Computed values

Within DFT-HSE06, yttrium sulfide fluoride [C2/m, No. 12] is found to have a calculated energy band gap of 3.93 eV.
Within r2SCAN+rVV10, CsHg2PuCl8 [P-1] is found to have a calculated energy band gap of 0.92 eV.
Within r2SCAN+D4, Ti$_{15}$S$_{28}$ [P312, No. 149] is found to have a volumetric mass density of 3.17 g cm⁻³, a decomposition energy (negative if stable) of 15 meV per atom and an electronic density of states at the Fermi level N(E$_{F}$) of 0.40 per eV per atom.
In experiments on SrTa2O6 (phase not stated), the band gap is 4.4 eV (powder). Within HSEsol, strontium metatantalate [P$\bar{3}$1m, No. 162] is found to have a calculated energy band gap of 6.07 eV.
Within r2SCAN+U, Ca8Mn5Ti3O24 [P4/mmm] is found to have a hole effective density of states (Nv) at room temperature of 6.9e+19 per cm³, a separation of the two highest valence bands in the VBM spin channel of 0.00 eV and a separation of the valence-band edges of the two spin channels of 0.07 eV.
Mg$_{2}$CdHgZnS$_{5}$ [Cm, No. 8] was studied in DFT-PBEsol, where its lattice constant a equals 13.25 Å, its unit-cell parameter b equals 4.005 Å, its unit-cell parameter c equals 9.831 Å, its volumetric mass density equals 4.289 g cm⁻³, its average distance from each atom to its closest neighbor equals 2.413 Å and its angle between the a and c axes of the conventional cell equals 119.3 °.
LiYSiO4 [P21/c] was studied in DFT-HSE06, where its electronic contribution to the dielectric constant equals 2.90, its index of refraction equals 1.70, its Δn equals 0.056, its reflectivity below the band gap equals 0.068 and its electronic polarizability equals 7.67 Å³ per formula unit.
In$_{2}$AlGaS$_{4}$ [P1, No. 1] (in the unit cell of In$_{2}$AlGaSe$_{4}$) was studied in DFT-PBEsol, where its lowest Γ-point phonon frequency excluding acoustic modes (imaginary reported as negative) equals 34.30 cm⁻¹, its average high-frequency dielectric constant equals 8.115 and its long-wavelength refractive index n$_{∞}$ averaged over polarisation directions equals 2.849.
Zr4ZnSnC2 [P-6m2] was studied in DFT-r2SCAN, where its imaginary dielectric function ε$_{2}$ (interband only) at 3 eV equals 13 and its imaginary dielectric function ε$_{2}$ (interband only) at 5 eV equals 10.
Within DFT-r2SCAN, CaAl2As2 [R-3m] is found to have an average energy of the polar longitudinal-optic modes of 34 meV.
BePbCd$_{2}$S$_{4}$ [I$\bar{4}$2m, No. 121] was studied in DFT-PBEsol, where its average high-frequency dielectric constant equals 7.238 and its long-wavelength refractive index n$_{∞}$ averaged over polarisation directions equals 2.690.
K$_{2}$Ag$_{2}$GeBr$_{6}$ [C2/m, No. 12] was studied in DFT-HSE06, where its calculated lowest direct bandgap equals 2.77 eV and its bandgap calculated with spin–orbit coupling (SOC) equals 2.67 eV.
Ti$_{5}$VS$_{10}$ [P$\bar{1}$, No. 2] was studied in DFT-r2SCAN, where its elastic constant C$_{44}$ equals 41.1 GPa, its elastic constant C$_{55}$ equals 54.5 GPa, its elastic constant C$_{66}$ equals 44.4 GPa, its elastic constant C$_{14}$ equals 1.1 GPa, its elastic constant C$_{15}$ equals -1.5 GPa and its elastic constant C$_{16}$ equals 2.6 GPa.
Within r2SCAN with HSE06 band edges, the point defect Tl$_{\mathrm{Pb}}$ in lead tetraborate [Pmn2$_{1}$, No. 31] is found to have a donor level (+/0) above E$_{v}$ of 1.09 eV, a donor level (+/0) below E$_{c}$ of 4.54 eV, an acceptor level (0/−) above E$_{v}$ of 1.67 eV and an acceptor level (0/−) below E$_{c}$ of 3.95 eV.
A two-dimensional crystal of Sn$_{2}$PtS$_{6}$ was studied in rSCAN (remark: doubtful: it includes the strain energy of another functional's geometry), where its E$_{form}$ equals -0.50 eV/atom.
Fe$_{3}$Rh$_{2}$ [I4/mmm, No. 139] was studied in DFT-r2SCAN, where its Rh magnetic moment equals 1.07 Bohr magnetons.
Within r2SCAN+rVV10, cesium dodecachlorododecaborate [Fm$\bar{3}$, No. 202] is found to have a η$_{Q}$(Cl) of 0.11, an absolute value of eQV_zz/h at the chlorine nucleus of 46.5 MHz and a frequency of the uppermost Cl NQR line of 23.3 MHz.
Within r2SCAN + spin-orbit coupling, free carriers (electrons) in Y$_{2}$AlF$_{9}$ [P$\bar{3}$m1, No. 164] is found to have a peak relaxation-time-normalized power factor at room temperature of 3.3 ×10¹⁰ W/(m K² s), a peak relaxation-time-normalized power factor at 600 K of 9.7 ×10¹⁰ W/(m K² s) and a peak relaxation-time-normalized power factor at 900 K of 17 ×10¹⁰ W/(m K² s).
SrMn(PO$_{4}$)$_{2}$ [C2/m, No. 12] was studied in r2SCAN+U, where its volumetric mass density equals 3.76 g cm⁻³ and its decomposition energy (negative if stable) equals -14 meV per atom.
Within DFT-r2SCAN, Ba4SrSn5O15 [P4/mmm] is found to have an average Bader volume of Ba of 21.6 Å³, an average Bader volume of Sr of 16.8 Å³, an average Bader volume of Sn of 9.4 Å³ and an average Bader volume of O of 13.2 Å³.
Within DFT-r2SCAN, Ca$_{3}$NiMnO$_{6}$ [R$\bar{3}$c, No. 167] (remark: not the ground state; doubtful: two programs disagree under PBEsol) is found to have a strong-absorption onset (α = 10 μm⁻¹) of 3.310 eV, a reflectance R at λ = 589 nm of 17.49 % and a n at 589 nm of 2.438.
Li$_{4}$TaNb$_{3}$O$_{12}$ [R3, No. 146] (temp. 600 K) was studied in DFT-r2SCAN, where its size of cubic forces relative to harmonic forces in per cent for classical thermal motion equals 22, its % of heat-carrying phonon scattering from 4ph processes equals 11 and its off-diagonal contribution to lattice thermal conductivity in percent equals 39.
Within r2SCAN+rVV10, C$_{14}$H$_{18}$Br$_{2}$HgN$_{2}$ [P$\bar{1}$, No. 2] is found to have an effective mass of holes at 12° to the a-axis of 2.5 m0 and a hole effective mass at 21° from the normal to the ac plane of 9.3 m0.
Within r2SCAN+rVV10, Bi$_{2}$Fe$_{3}$O$_{7}$ [P2$_{1}$, No. 4] (remark: with spin-orbit coupling) is found to have a decomposition energy (negative if stable) of 122 meV per atom.
LiZrIrSn [F$\bar{4}$3m, No. 216] was studied in WC, where its E$_{form}$ equals -0.80 eV/atom.
GaSiO$_{3}$ [P$\bar{3}$1m, No. 162] was studied in DFT-r2SCAN, where its B$_{0}$ equals 159 GPa.
The (101) surface of Ca2BeSi2O7 [P-421m] (ending in O over Ca, 2 O, Si and BeO, from the bulk band edges) was studied in DFT-HSE06, where its surface electron affinity χ equals 0.76 eV.
Within DFT-r2SCAN, LiBaZr$_{2}$F$_{11}$ [I4/m, No. 87] is found to have a ratio of bulk modulus to shear modulus of 2.02, a longitudinal elastic wave velocity (v$_{l}$) of 4.80 km s⁻¹, a transverse speed of sound of 2.62 km s⁻¹, a mean acoustic wave velocity of 2.92 km s⁻¹, a Debye temp. of 374 K and a minimum lattice thermal conductivity κ$_{min}$ of 1.0 W/mK.
YPt$_{2}$Ge$_{2}$ [I4/mmm, No. 139] was studied in DFT-r2SCAN, where its E$_{form}$ equals -0.87 eV/atom.
CaYPd$_{2}$ [P4/mmm, No. 123] was studied in DFT-r2SCAN, where its bare plasma frequency ω$_{pl}$ equals 5.73 eV, its square root of the mean-square Fermi velocity equals 7.69 ×10⁵ m/s, its bulk resistivity × electron mean free path equals 11.9 ×10⁻¹⁶ Ω m², its min. plasma freq. equals 5.48 eV, its ω$_{p}$,max equals 5.85 eV and its resistivity–mean free path product along the best axis equals 11.4 ×10⁻¹⁶ Ω m².
Within DFT-r2SCAN, Zr$_{3}$Rh$_{5}$ [Cmcm, No. 63] is found to have a shear modulus of 43 GPa and an elastic modulus (E) of 120 GPa.
Sr$_{5}$Zn$_{2}$Sn [I4/mcm, No. 140] was studied in DFT-r2SCAN, where its magnetization equals 0.030 T and its spin polarization ratio at the Fermi level equals 35 %.